DFT results

1. In7Sb24BS48 (Cm): HSE06+D3 volume per atom 24.2 Å³/atom